Simulation summary

Formula, Space group, Functional, States at the Fermi level [per eV per atom]
HfRe₂, #194, r²SCAN, 0.67